r²SCAN+rVV10 run on SrAu2Te2 in P-3m1 finished: imaginary part of the interband dielectric function at 0.5 eV = 13, imaginary part of the interband dielectric function at 0.75 eV = 9.7, imaginary part of the interband dielectric function at 1 eV = 7.0, imaginary part of the interband dielectric function at 1.25 eV = 5.7, imaginary part of the interband dielectric function at 1.5 eV = 4.9, imaginary part of the interband dielectric function at 2 eV = 6.8
r2SCAN run on SmPdSn in Pnma finished: imaginary part of the interband dielectric function at 0.5 eV = 33, imaginary part of the interband dielectric function at 0.75 eV = 20, imaginary part of the interband dielectric function at 1 eV = 19, imaginary part of the interband dielectric function at 1.25 eV = 22, imaginary part of the interband dielectric function at 1.5 eV = 18, imaginary part of the interband dielectric function at 2 eV = 12
r2SCAN run on monoclinic MgPd4Pt3 in C2/m, monoclinic finished: imaginary part of the interband dielectric function at 0.5 eV = 131, imaginary part of the interband dielectric function at 0.75 eV = 78, imaginary part of the interband dielectric function at 1 eV = 58, imaginary part of the interband dielectric function at 1.25 eV = 44, imaginary part of the interband dielectric function at 1.5 eV = 34, imaginary part of the interband dielectric function at 2 eV = 20
r2SCAN run on tetragonal VRu2Pd in P4/mmm, tetragonal finished: imaginary part of the interband dielectric function at 3 eV = 24, imaginary part of the interband dielectric function at 5 eV = 6.5
r2SCAN run on cubic SrPd4Si12 in Im-3, cubic finished: imaginary part of the interband dielectric function at 0.5 eV = 131, imaginary part of the interband dielectric function at 0.75 eV = 68, imaginary part of the interband dielectric function at 1 eV = 44, imaginary part of the interband dielectric function at 1.25 eV = 32, imaginary part of the interband dielectric function at 1.5 eV = 21, imaginary part of the interband dielectric function at 2 eV = 21
r2SCAN run on cubic SrCoZn3 in Pm-3m, cubic finished: imaginary part of the interband dielectric function at 3 eV = 12, imaginary part of the interband dielectric function at 5 eV = 6.0
r²SCAN+rVV10 run on orthorhombic La5Ge2P2 in Cmce, orthorhombic finished: imaginary part of the interband dielectric function at 3 eV = 13, imaginary part of the interband dielectric function at 5 eV = 8.8
r2SCAN run on orthorhombic Sc2Pd2In in Immm, orthorhombic finished: imaginary part of the interband dielectric function at 0.5 eV = 41, imaginary part of the interband dielectric function at 0.75 eV = 33, imaginary part of the interband dielectric function at 1 eV = 24, imaginary part of the interband dielectric function at 1.25 eV = 22, imaginary part of the interband dielectric function at 1.5 eV = 20, imaginary part of the interband dielectric function at 2 eV = 14
r²SCAN+rVV10 run on rhombohedral InSbSe2 in R-3m, rhombohedral finished: imaginary part of the interband dielectric function at 3 eV = 15, imaginary part of the interband dielectric function at 5 eV = 3.6
r2SCAN run on trigonal PdCuAl3 in P3m1, trigonal finished: imaginary part of the interband dielectric function at 3 eV = 16, imaginary part of the interband dielectric function at 5 eV = 6.1
r2SCAN run on tetragonal HfNi2Ga5 in I4/mmm, tetragonal finished: imaginary part of the interband dielectric function at 3 eV = 18, imaginary part of the interband dielectric function at 5 eV = 12
r2SCAN run on Hf4GeSiC2 in P-6m2 finished: imaginary part of the interband dielectric function at 3 eV = 15, imaginary part of the interband dielectric function at 5 eV = 7.9
r2SCAN run on orthorhombic HfTiN in Cmmm, orthorhombic finished: imaginary part of the interband dielectric function at 0.5 eV = 31, imaginary part of the interband dielectric function at 0.75 eV = 25, imaginary part of the interband dielectric function at 1 eV = 23, imaginary part of the interband dielectric function at 1.25 eV = 21, imaginary part of the interband dielectric function at 1.5 eV = 18, imaginary part of the interband dielectric function at 2 eV = 16
r2SCAN run on tetragonal La3MgIn12 in P4/mmm, tetragonal finished: imaginary part of the interband dielectric function at 3 eV = 8.3, imaginary part of the interband dielectric function at 5 eV = 5.5
r2SCAN run on tetragonal Sc2NiAu in P4/mmm, tetragonal finished: imaginary part of the interband dielectric function at 3 eV = 8.4, imaginary part of the interband dielectric function at 5 eV = 10
r2SCAN run on monoclinic BaAu11Si in C2/m, monoclinic finished: imaginary part of the interband dielectric function at 0.5 eV = 98, imaginary part of the interband dielectric function at 0.75 eV = 68, imaginary part of the interband dielectric function at 1 eV = 49, imaginary part of the interband dielectric function at 1.25 eV = 35, imaginary part of the interband dielectric function at 1.5 eV = 24, imaginary part of the interband dielectric function at 2 eV = 14